| Compound | Symmetry | Case | Functional | Remark | Result |
|---|---|---|---|---|---|
| LaAuO$_2$ | R$\bar{3}$m | under biaxial strain of +1% in the (0001) plane | MACE-MPA-0 (machine-learned potential) | - | lowest optical phonon at the zone centre (negative if imaginary) 75.61 cm⁻¹ |
| HfNiCuAl | F$\bar{4}$3m | - | DFT-HSE06 | - | lowest optical phonon at the zone centre (negative if imaginary) 126.8 cm⁻¹ |
| InSb-IV | Cmcm | -1.2% uniaxial strain along [001] | DFT-r2SCAN | doubtful: it relaxed to a cell whose proportions differ from the given one's by over 8% | lowest optical phonon at the zone centre (negative if imaginary) 17.02 cm⁻¹ |
| Pt$_5$In | P$\bar{6}$2m | +1.6% biaxial strain in (0001), no Poisson relaxation | PET-OMat-S (machine-learned potential) | - | lowest optical phonon at the zone centre (negative if imaginary) 56.96 cm⁻¹ |
| YNi$_4$Si | Cmmm | - | MACE-MPA-0 (machine-learned potential) | - | lowest optical phonon at the zone centre (negative if imaginary) 96.25 cm⁻¹ |
| kesterite-type copper zinc germanium sulfide | - | +3% biaxial strain in (100), no Poisson relaxation | DFT-r2SCAN | - | lowest optical phonon at the zone centre (negative if imaginary) 79.58 cm⁻¹ |
| NbPt | Amm2 | uniaxial strain ε = +0.5% along [001] | DFT-r2SCAN | - | lowest optical phonon at the zone centre (negative if imaginary) 76.82 cm⁻¹ |
| MgZrMn$_4$ | F$\bar{4}$3m | - | MACE-MPA-0 (machine-learned potential) | - | lowest optical phonon at the zone centre (negative if imaginary) 100.2 cm⁻¹ |
| Hf2MnRh | P4/mmm | - | DFT-PBEsol | - | lowest optical phonon at the zone centre (negative if imaginary) 84.22 cm⁻¹ |
| LiMgP | P6$_3$mc | - | DFT-PBEsol | - | lowest optical phonon at the zone centre (negative if imaginary) 127.8 cm⁻¹; mean lattice thermal conductivity at 300 K 6.201 W/(m K); lattice thermal conductivity across the c axis at 300 K 6.175 W/(m K); lattice thermal conductivity along the c axis at 300 K 6.253 W/(m K); mean lattice thermal conductivity at 300 K with a single isotope of each element 6.271 W/(m K) |
| NiPtO$_3$ | R$\bar{3}$ | - | CHGNet 0.3.0 (machine-learned potential) | - | lowest optical phonon at the zone centre (negative if imaginary) 123.3 cm⁻¹ |
| Ag2O3 | Fdd2 | +1.5% uniaxial strain along [001] | DFT-PBEsol | - | lowest optical phonon at the zone centre (negative if imaginary) 105.2 cm⁻¹ |